TiCo5Ga2 in I4/mmm | r2SCAN | unit cell volume 191.7 Å³ | number of formula units Z 2
Mg2Zn5STe6 in R3m | r2SCANh | unit cell volume (hexagonal axes, Z = 3) 1197 Å³ | volume per atom 28.50 Å³
In3AlO6 in Ia-3 | HSE06 | unit cell volume 948.8 Å³ | number of formula units Z 8
antimony arsenide (SbAs) in R3m | optB86b-vdW | unit cell volume (hexagonal axes, Z = 3) 156.4 Å³ | volume per atom 26.06 Å³